Computed values

Calculations on BaSF in C2/m (at 300 K) with DFT (r2SCAN) yield a median mean free path of heat-carrying phonons of 16 nm, a v$_{median}$ of heat-carrying phonons of 2.0 km s⁻¹ and a median phonon lifetime (heat-carrying modes) of 7.6 ps. With r²SCAN with spin–orbit coupling, we obtain for n-type carriers in Ga$_2$MgSiN$_4$ in I$\bar{4}$2m a Seebeck coefficient S at T = 300 K and doping concentration 1e+18 cm⁻³ of -329 μV K⁻¹, a Seebeck coefficient S at T = 300 K and doping concentration 1e+19 cm⁻³ of -148 μV K⁻¹ and a Seebeck coefficient S at T = 300 K and doping concentration 1e+20 cm⁻³ of -41 μV K⁻¹. With a dielectric-dependent hybrid with spin–orbit coupling, we obtain for the interface of LaSc$_{0.75}$Y$_{0.25}$O$_3$ with LaSc$_{0.5}$In$_{0.5}$O$_3$ on LaSc$_{0.5}$In$_{0.5}$O$_3$(001) a valence-band edge of the first layer above that of the second layer of -0.105 eV, a calculated energy gap of the first layer of 6.275 eV and a calculated energy gap of the second layer of 6.361 eV. Calculations on Sn$_2$In$_2$Ba in I4/mmm with DFT (r2SCAN) yield an electric field gradient V$_{zz}$ at Ba of 0.70 ×10²¹ V/m², an asymmetry parameter of the electric field gradient at Ba of 0.00, a size of the Ba NMR quadrupolar coupling C$_Q$ of 4.00 MHz and a highest NQR transition frequency for Ba of 2.00 MHz. With r²SCAN+rVV10, we obtain for Rb2Te5 in C2/m a mean Rb on-site force constant of 24 N/m and a mean Te on-site force constant of 65 N/m. With DFT (r2SCAN), we obtain for RhFeLaP$_2$ in I$\bar{4}$m2 a ρλ figure of merit along the worst transport axis of 25.0 ×10⁻¹⁶ Ω m². With r²SCAN+rVV10, we obtain for HgCsAsS$_3$ in P2$_1$/c an E$_{hull}$ of 0.0 meV atom⁻¹, a cohesive energy E$_c$ of 2.94 eV/atom, a ρ of 4.77 g/cm3 and a ΔH$_f$ (incl. SOC) of -0.643 eV/atom. With DFT (r2SCAN), we obtain for Cs$_4$FrHBr$_4$ in I4/m a minimum optical phonon frequency ω$_{min}$ at the Γ point (imaginary modes negative) of 10.62 cm-1.